DFT results

- PbSiC2 [P3m1]: DFT (LDA) cell volume V 55.83 Å³, number of formula units Z 1
- Hf2WAl2Ga [C2/m]: DFT-r2SCAN cell volume V (Z = 2) 207.0 Å³